DFT results

r2SCAN meta-GGA run on MgZnGa4 (P-1) finished: states at the Fermi level = 0.25 per eV per atom
r2SCAN meta-GGA run on Cu₂ZrTeSe₂ (C2/m) finished: electron density of states mass = 0.97 m_e, effective density of conduction states at 300 K = 2.4e+19 per cm³, distance to the next conduction band = 0.44 eV, hole mass = 0.29 m_e, hole density of states mass = 0.55 m_e, effective density of valence states at 300 K = 1e+19 per cm³
r2SCAN meta-GGA run on Pt6ZnIn (P4/mmm) finished: states at the Fermi level = 0.80 per eV per atom
r2SCAN meta-GGA run on ScAgAu₂Al₂ (P3̄m1) finished: shear modulus = 44.5 GPa, Young's modulus = 118 GPa, Poisson ratio = 0.33, density = 9.58 g/cm³, hydrostatic bulk modulus = 109 GPa, universal anisotropy index = 0.39
r2SCAN+rVV10 run on LiTcBr6 (C2/m) finished: energy of formation = -0.72 eV per atom
Boltzmann equation in PET-MAD, on a structure that the potential relaxed and DFT didn't, with Cd's mass set to 65.4 run on CdSnP2 (P-4m2), temperature: 300, grain: 20, mass of: Cd, mass: 65.4 finished: mean lattice thermal conductivity in grains of 20 nm at 300 K by the Boltzmann equation in a learned potential, with one element's mass changed = 4.19 W/(m K)
r2SCAN meta-GGA run on LiTlPbF₆ (P312) finished: electron density of states mass = 0.93 m_e, effective density of conduction states at 300 K = 2.3e+19 per cm³, distance to the next conduction band = 3.58 eV, hole mass = 1.4 m_e, hole density of states mass = 2.1 m_e, effective density of valence states at 300 K = 7.6e+19 per cm³
DFT (PBEsol) run on cubic perovskite CsPbBr₃, -1.5% uniaxial deformation along [001] finished: mean electron mass = 0.19 electron masses
r2SCAN+rVV10 run on C₁₄H₁₂BrNO (P2₁) finished: energy above hull = 219 meV/atom, cohesive energy = 5.09 eV/atom, density = 1.71 g/cm³
r2SCAN meta-GGA run on Sr2LaPt (P4/nmm), (101) surface, ending in half a plane of Sr over Pt finished: outer atoms move out from slab middle (Sr) = 0.01 Å
SevenNet-0 (machine-learned potential) run on AlB2-type ScB₂, Se-on-B substitution, 1 in every 16 substituted finished: substitution energy = 1.28 eV
HSE06 hybrid DFT run on alpha-quartz SiO2 (P3221), F on O's site next to Mg on Si's site (remark: the host may rearrange around F_O–Mg_Si(+1)) finished: transition level above valence band (+1/0) = 1.22 eV, transition level below conduction band (+1/0) = 6.56 eV
r2SCAN+rVV10 with HSE06 band edges run on F-43m BAs(110) on Pn-3m SiC2N4(110) finished: valence offset (film less substrate) = 2.15 eV, conduction offset (film less substrate) = -1.66 eV
DFT (PBEsol) run on CdInAsS (R3m) (remark: without LO-TO splitting) finished: top optical phonon = 272 cm⁻¹
PET-MAD-S 1.6 (machine-learned potential) run on LaIrAl₆ (P4/mmm) finished: lowest optical phonon at the zone centre (negative if imaginary) = 88.76 cm⁻¹
r2SCAN meta-GGA run on Cs₄EuMg₃F₁₂ (R3̄m) finished: electrons per atom (filled shells, F 2p) = 5.8, band centre from the valence band top (filled shells, F 2p) = -7.53 eV
r2SCAN meta-GGA run on Hf₂SiB (I4₁md) finished: density = 11.09 g/cm³, energy above competing phases = 169 meV/atom, cohesive energy = 6.66 eV/atom, states at Fermi level = 0.32 per eV per atom
r2SCAN+U shifted to the HSE06 gap run on V₄O₃F₉ (P1) finished: onset of direct absorption at 1 per μm = 2.91 eV, calculated onset above band gap = 0.30 eV, onset of direct absorption at 10 per μm = 3.07 eV, direct absorption at 589 nm = 0.00 per μm, efficiency of an ideal solar cell 0.5 μm thick by direct absorption = 5.2 %
r2SCAN+rVV10 run on AgI₂Cl₄ (Imm2) finished: site moments (Ag) = 0.10 μB
r2SCAN meta-GGA run on LiBi₂TaS₆ (R3) finished: energy above hull = 29 meV/atom, cohesive energy = 3.99 eV/atom, density = 5.66 g/cm³, formation energy with spin-orbit coupling = -0.735 eV/atom
r2SCAN meta-GGA run on NbMn₃Pd₁₂ (P4/mmm) finished: states at the Fermi level = 0.55 per eV per atom
r2SCAN meta-GGA run on MnGe₂ (I4/mcm) (remark: doubtful) finished: volume = 15.0 Å³ per atom
SevenNet-l3i5 (machine-learned potential) run on Ga2GeO5 (Cmcm) finished: volume = 11.2 Å³ per atom
r2SCAN meta-GGA run on Ca₂Mg₂CuP₃ (P6₃/mmc), 600 K finished: frequency below which heat is carried (50%) = 86 cm-1, frequency below which heat is carried (90%) = 189 cm-1